Calculated properties

When the Mg-Ta-Co compound MgTaCo2 (Fm-3m) is calculated with r2SCAN, the unit-cell volume is 216.2 Å³ and the number of atoms in the cell is 16.
When yttrium lutetium oxide (YLuO3) (P3m1) is calculated with SevenNet-l3i5 (machine-learned potential), the unit cell volume is 66.65 Å³, the number of atoms in the cell is 5 and the volume per atom is 13.33 Å³.
When zinc tungsten oxide (ZnWO3) (R-3c) is calculated with MACE-MPA-0 (machine-learned potential) (remark: doubtful: it relaxed to a cell whose proportions differ from the given one's by over 8%), the unit-cell volume (hexagonal axes, Z = 6) is 356.8 Å³.
We ran PBEsol on In2P2S2Te5Se (P1) and found that its cell volume V is 364.7 Å³ and its number of atoms in the cell is 12.
We ran MS2 on lutetium iron oxide (LuFe2O4) (R-3m) and found that its unit cell volume (hexagonal axes) is 251.8 Å³, its number of atoms in the cell is 21 and its volume per atom is 11.99 Å³.
When gallium-I is calculated with PBEsol, the cell volume V is 155.5 Å³ and the number of atoms in the cell is 8.
When AgBS2 (C2/c) is calculated with rVV10, the conventional cell volume is 316.7 Å³, the number of formula units Z is 4 and the volume per atom is 19.80 Å³.
We ran r²SCAN+rVV10 on silver scandium aluminum oxide (AgSc2AlO5) (P3m1) and found that its cell volume (9 atoms) is 106.7 Å³.
When lanthanum rhodium iridium phosphide (LaRhIrP2) (P4/nmm) is calculated with r2SCAN, the unit cell volume is 170.8 Å³ and the number of atoms in the cell is 10.
When calcium indium arsenide (CaIn2As2) (R-3m) is calculated with PBEsol, the cell volume (hexagonal axes) is 395.8 Å³ and the number of formula units Z is 3.
When Mg15ZnNb32O96 (C2) is calculated with r2SCAN, the unit cell volume is 3269 Å³ and the number of atoms in the cell is 288.
We ran PBEsol on the Ti-Pt-Ga compound TiPtGa (P63/mmc) and found that its volume of the unit cell (Z = 2) is 89.52 Å³.
We ran optB86b-vdW on L12-ordered Fe3Pt and found that its unit cell volume is 50.92 Å³ and its number of atoms in the cell is 4.
We ran PET-OMat-S (machine-learned potential) on PdRh3 (Pm-3m) and found that its conventional cell volume (Z = 1) is 57.34 Å³ and its volume per atom is 14.34 Å³.
We ran PBEsol on CuNi4FeS8 (F-43m) and found that its cell volume V (56 atoms) is 812.7 Å³.
We ran r2SCAN on Ca2BeSi2O7 (P-421m) and found that its unit cell volume is 273.8 Å³ and its number of formula units Z is 2.